Computed values

At the MACE-MPA-0+D3(BJ) (machine-learned potential) level, a 2D sheet of Bi2Sb2Se3Te3 [Cm] (number of layers: 1) shows an energy of cleavage of 0.4 J m-2.